Compound & Space group & Case & Method & Result \\
\hline
rock-salt KF(100) with a hexagonal Cr₂AlC(0001) overlayer & - & - & r²SCAN+rVV10 & shortest interfacial contact distance 1.76 Å; interface dipole potential step ΔV 1.98 eV \\
monoclinic C₁₁H₉N₃O₂ & P2₁, monoclinic & - & r²SCAN+rVV10 & number of electrons in occupied 2p states per N atom 3.6; occupied N 2p band centre relative to the VBM -5.84 eV \\
tetragonal AgHg₂BSe₄ & I4̄, tetragonal & - & r²SCAN+rVV10 & density of states at the Fermi level with spin-orbit coupling 0.004 per eV per atom \\
tetragonal YCo₄Sn₂Ge₄ & I4̄2m, tetragonal & - & r²SCAN & density of states at the Fermi level with spin-orbit coupling 0.36 per eV per atom \\
Ba6Lu2W3O18 & R-3m & - & r²SCAN & E above hull 0.0 meV/atom; cohesive energy 6.45 eV per atom; density 7.91 g/cm³; formation energy E_f calculated with spin–orbit coupling (SOC) -3.133 eV per atom \\
NiAs-type NiTe & P6₃/mmc, hexagonal & - & r²SCAN & abs(m_spin) on Ni (SOC) 0.43 μ_B \\
CaLa2Pd4Sb3 & P-4m2 & - & r²SCAN & interband part of Im ε(ω) at a photon energy of 3 eV 10; interband part of Im ε(ω) at a photon energy of 5 eV 7.2 \\
AlPS4 & P222 & - & GW (G0W0 from r²SCAN) & calculated VBM–CBM gap 4.77 eV \\
hexagonal Mn₅Rh & P6̄2m, hexagonal & - & MACE-MPA-0 (machine-learned potential) & minimum optical phonon frequency ω_min at the Γ point (imaginary modes negative) 98.09 cm^-1 \\
monoclinic Mg₂ZrTaN₄ & P2/m, monoclinic & - & r²SCAN & density of states at the Fermi level with spin-orbit coupling 0.21 per eV per atom; E_coh (SOC) 5.88 eV per atom \\
tetragonal Y₂Pd₂B₂CN & P4mm, tetragonal & - & r²SCAN & number of electrons in occupied 4d states per Y atom 1.6; E_F-referenced center of mass of the occupied Y 4d partial DOS -3.43 eV; number of electrons in occupied 4d states per Pd atom 9.1; E_F-referenced center of mass of the occupied Pd 4d partial DOS -4.14 eV; number of electrons in occupied 2p states per B atom 2.2; E_F-referenced center of mass of the occupied B 2p partial DOS -4.94 eV \\
tetragonal CrNi₂Pd & P4/mmm, tetragonal & - & r²SCAN & Re ε_r at 633 nm wavelength -8.8; imaginary permittivity ε″ at 633 nm 18 \\
orthorhombic Ca₃Ag₂Ga₉ & Immm, orthorhombic & - & r²SCAN & B_0 66 GPa \\
CuAu-I ordered InGaAs₂ & - & Sn_In–Te_As, an ordered alloy & r²SCAN & E_bind (Sn_In (q = +1) + Te_As (q = +1) → (Sn_In-Te_As) (q = +2), positive if bound) -0.43 eV \\
hexagonal Nb₄InB₂As & P6̄m2, hexagonal & - & r²SCAN & EFG tensor eigenvalue V_zz for In -21.3 ×10²¹ V/m²; quadrupole asymmetry parameter for indium 0.00; size of the In NMR quadrupolar coupling C_Q 397 MHz; maximum indium nuclear quadrupole resonance (NQR) frequency 66.2 MHz; EFG tensor eigenvalue V_zz for B 0.04 ×10²¹ V/m²; EFG tensor eigenvalue V_zz for As -3.54 ×10²¹ V/m² \\
monoclinic La₄PdGa & C2/c, monoclinic & - & r²SCAN & nearest-neighbour bond length d(La–Pd) 2.93 Å; nearest-neighbour bond length d(La–Ga) 3.23 Å \\
Ni6AlGe & P4/mmm & - & r²SCAN & volume-normalised absorption cross-section of a small spherical particle in water over 400–700 nm 17 μm²/μm³; volume-normalised absorption cross-section of a small spherical particle in water over 700–1350 nm 2.6 μm²/μm³ \\
SrPtAs & P63/mmc & - & r²SCAN & number of electrons in occupied 5d states per Pt atom 9.2; E_F-referenced center of mass of the occupied Pt 5d partial DOS -3.05 eV; number of electrons in occupied 4s states per As atom 1.7; E_F-referenced center of mass of the occupied As 4s partial DOS -11.23 eV; number of electrons in occupied 4p states per As atom 4.1; E_F-referenced center of mass of the occupied As 4p partial DOS -3.12 eV \\
orthorhombic SbOF₃ & P2₁2₁2₁, orthorhombic & - & r²SCAN & second-order elastic constant C44 41.1 GPa; second-order elastic constant C55 51.2 GPa; second-order elastic constant C66 30.0 GPa \\
NbCoNiGa & F-43m & - & r²SCAN & density 8.84 g/cm³ \\
tetragonal Ba₅In₂Sn & I4/mcm, tetragonal & - & r²SCAN & plasma energy 1.63 eV; √⟨v_F²⟩ 3.08 ×10⁵ m/s; product of resistivity and mean free path 61.5 ×10⁻¹⁶ Ω m²; ω_p,min 0.94 eV; ħω_p (max) 1.88 eV; resistivity–mean free path product along the best axis 46.4 ×10⁻¹⁶ Ω m² \\
PuHfO3 & Pnma & - & r²SCAN+U & number of electrons in occupied 6d states per Pu atom 1.0; occupied Pu 6d band centre relative to the VBM -6.37 eV; number of electrons in occupied 5f states per Pu atom 5.8; occupied Pu 5f band centre relative to the VBM -0.53 eV; number of electrons in occupied 5d states per Hf atom 1.8; occupied Hf 5d band centre relative to the VBM -6.98 eV \\
Au3Sn2 & Fdd2 & - & r²SCAN & Fermi-level DOS projected onto Au 5d orbitals (per eV per Au atom) 0.065; Fermi-level DOS projected onto Sn 5s orbitals (per eV per Sn atom) 0.065; Fermi-level DOS projected onto Sn 5p orbitals (per eV per Sn atom) 0.32 \\
tetragonal Cs₂KMnCl₆ & I4/mmm, tetragonal & - & r²SCAN + spin-orbit coupling & local orbital moment on Mn for spin quantisation along the c axis -0.010 μ_B \\